{"compound": "rock-salt calcium selenide", "system": "Eu-for-Ca substitution (EuCa), in the growth limit that most favours this defect", "method": "r2SCAN+rVV10 with HSE06 band edges", "formation energy with Fermi level in mid gap [eV]": 0.08}
{"compound": "film of SrTiO3 (100) on SrSe (100)", "method": "r2SCAN+rVV10 with HSE06 band edges", "valence offset (film less substrate) [eV]": -2.00, "conduction offset (film less substrate) [eV]": -1.61}
{"compound": "Fe21Al2B6", "space_group": "Fm-3m", "method": "revTPSS", "energy of formation [eV/atom]": -0.23}
{"compound": "FrPaO3", "space_group": "Fd-3m", "method": "r2SCAN", "net moment [μB/atom]": 0.00}
{"compound": "Ti6CO3N2", "space_group": "C2/m", "system": "(100) surface, ending in Ti over TiON", "method": "r2SCAN", "work function [eV]": 2.18}
{"compound": "YIr2B2C", "space_group": "I4/mmm", "method": "r2SCAN", "states at Fermi level with spin-orbit coupling [per eV per atom]": 0.34, "cohesive energy with spin-orbit coupling [eV/atom]": 6.77}
{"compound": "B4PAsSb2", "space_group": "I-42m", "system": "+3% (001) biaxial strain, out-of-plane dimension fixed", "method": "SevenNet-l3i5 (machine-learned potential)", "energy relative to the unstrained cell [meV/atom]": 24.63, "mean in-plane stress, positive in tension [GPa]": 8.087}
{"compound": "Ta5Si3 (110) deposited on RbLaSe2 (10-11)", "method": "r2SCAN+rVV10", "remark": "this method failed a lab check: work of separation", "work of separation [J/m²]": 1.26}
{"compound": "CsRb4F5", "space_group": "C2/m", "method": "r2SCAN shifted to the HSE06 gap", "refractive index at long wavelengths": 1.45, "electronic permittivity": 2.12, "refractive index at 589 nm": 1.46, "birefringence at long wavelengths": 0.001, "birefringence at 589 nm": 0.001, "Abbe number": 88}
{"compound": "orthorhombic-I zirconia", "space_group": "Pbca", "system": "at T = 300 K", "method": "r2SCAN", "median free path (heat carriers) [nm]": 26, "median speed (heat carriers) [km/s]": 3.6, "median lifetime (heat carriers) [ps]": 6.7}
{"compound": "Cr2Ir", "space_group": "Fd-3m", "method": "r2SCAN", "states at the Fermi level per eV per atom of its element (Cr 3d)": 0.66, "states at the Fermi level per eV per atom of its element (Ir 5d)": 0.47}
{"compound": "NpTa3O10", "space_group": "Fddd", "method": "r2SCAN+U", "energy above hull [meV/atom]": 0.0, "density [g/cm³]": 8.20}
{"compound": "P63/mmc Tl(0001) on Fm-3m Cu(111), fit 3", "method": "r2SCAN+rVV10", "work of separation [J/m²]": 1.74, "shortest distance across [Å]": 2.60, "contact potential [eV]": -1.26}
{"compound": "Zn2Sn2Sb3As", "space_group": "C2", "system": "at T = 300 K", "method": "r2SCAN+rVV10", "frequency below which heat is carried in 100 nm grains (50%) [cm-1]": 48, "frequency below which heat is carried in 100 nm grains (90%) [cm-1]": 100}
{"compound": "LiTl (110) deposited on LiPb (01-12)", "method": "r2SCAN+rVV10", "work of separation [J/m²]": 1.14, "shortest distance across [Å]": 2.98, "contact potential [eV]": -0.257}
{"compound": "CsGa3Te8Cl12", "space_group": "P1", "system": "start: HSE06", "method": "GW (G0W0 from HSE06)", "computed band gap [eV]": 2.37}
{"compound": "Ag8SF6", "space_group": "R-3", "method": "r2SCAN", "computed smallest direct gap [eV]": 0.516}
{"compound": "Pd2CrO6", "space_group": "P-1", "system": "at 300 K", "method": "r2SCAN+rVV10", "lattice thermal conductivity (a) [W/(m K)]": 34, "lattice thermal conductivity (b) [W/(m K)]": 12, "lattice thermal conductivity (c) [W/(m K)]": 18}
{"compound": "SrAl2Si2O8 (strontium aluminosilicate)", "space_group": "C2/c", "method": "r2SCAN", "elastic constant (C44) [GPa]": 23.4, "elastic constant (C55) [GPa]": 47.0, "elastic constant (C66) [GPa]": 13.8, "elastic constant (C15) [GPa]": 15.5, "elastic constant (C25) [GPa]": -15.8, "elastic constant (C35) [GPa]": -0.6}
{"compound": "Sc4GaN5", "space_group": "I4/mmm", "method": "HSE06", "computed widest gap near the Fermi level [eV]": 1.168, "computed gap between filled and empty levels [eV]": 1.168}
{"compound": "AgNi(SO4)2", "space_group": "P-1", "method": "r2SCAN+U", "electron mass (at 16° from [111]) [m_e]": 5.9, "electron mass (at 22° from [1−1−1]) [m_e]": 20, "electron mass (at 10° from [01−1]) [m_e]": 31}
{"compound": "TeO3 (tellurium trioxide)", "space_group": "Pnma", "method": "r2SCAN", "electron density of states mass [m_e]": 0.65, "effective density of conduction states at 300 K [per cm³]": 1.3e+19, "distance to the next conduction band [eV]": 1.90, "hole mass [m_e]": 3.1, "hole density of states mass [m_e]": 6.0, "effective density of valence states at 300 K [per cm³]": 3.7e+20}
{"compound": "AgScZrSe4", "space_group": "Imma", "method": "r2SCAN+SOC", "valence split off energy [eV]": 0.31, "valence spin splitting [meV]": 0.00, "valence spin splitting coefficient α [eV Å]": 0.00, "conduction spin splitting [meV]": 0.00, "conduction spin splitting coefficient α [eV Å]": 0.00}
{"compound": "K2Zn2Be2Si3O11", "space_group": "Imma", "method": "r2SCAN", "electrons per atom (filled shells, K 3p)": 6.0, "band centre from the valence band top (filled shells, K 3p) [eV]": -11.37, "electrons per atom (filled shells, Zn 3d)": 9.9, "band centre from the valence band top (filled shells, Zn 3d) [eV]": -4.27, "electrons per atom (filled shells, Si 3p)": 0.9, "band centre from the valence band top (filled shells, Si 3p) [eV]": -4.26}